With r2SCAN meta-GGA, we obtain for Ba3LaTa3O12 [No. 160] a maximum electronic contribution to the Pockels coefficient of 0.42 pm/V.
Calculations on cubic calcium sulfoaluminate with r2SCAN meta-GGA yield a maximum electronic contribution to the Pockels coefficient of 0.26 pm/V and an index of refraction of 1.599. When Ca4Al6O12(SO4) (phase not stated) is measured, the refractive index is 1.568 (at 589 nm, only one index listed).